Calculated properties

[DFT (PBEsol)] Mo2BC (space group Cmcm), compare: mixture: V_PBEsol = 10.17 Å³/atom, PBEsol formation energy = -0.338 eV per atom